1. ordered Ba0.5Sr1.5Ir in C2/m, #12: r²SCAN+rVV10 rigidity modulus 10.4 GPa, E 27.2 GPa, Poisson's ratio σ 0.31, mass per unit volume 5.67 g/cc, hydrostatic bulk modulus 21.2 GPa, A^U 5.9
2. Mo2 Pd1 Ta3 in P4/mmm, #123: r2SCAN rigidity modulus 72.1 GPa, E 196 GPa, Poisson's ratio σ 0.36, mass per unit volume 14 g/cc, hydrostatic bulk modulus 228 GPa, A^U 0.70
3. rhodium(III) sulfide in R-3c, #167: r2SCAN rigidity modulus 80.3 GPa, E 205 GPa, Poisson's ratio σ 0.28, mass per unit volume 6.14 g/cc, hydrostatic bulk modulus 153 GPa, A^U 0.64; vs lab value: Rh2S3 (orthorhombic, Pbcn): density = 6.4 g/cm³
4. VCr2Ru in F-43m: r2SCAN rigidity modulus 100 GPa, E 250 GPa, Poisson's ratio σ 0.25, mass per unit volume 8.02 g/cc, hydrostatic bulk modulus 164 GPa, A^U 0.06
5. BiB3O6 in P21: r2SCAN rigidity modulus 110 GPa, E 267 GPa
6. As4 Mn1 Rh3 in Pm, #6: r2SCAN rigidity modulus 62.7 GPa, E 160 GPa, Poisson's ratio σ 0.28, mass per unit volume 8.78 g/cc, hydrostatic bulk modulus 117 GPa, A^U 0.24
7. AgCuSe in Cmcm: r2SCAN rigidity modulus 15 GPa, E 40 GPa
8. Ba4SrCa4 in I4/mmm: r2SCAN rigidity modulus 5.4 GPa, E 13.9 GPa, Poisson's ratio σ 0.29, mass per unit volume 2.67 g/cc, hydrostatic bulk modulus 11.0 GPa, A^U 6.1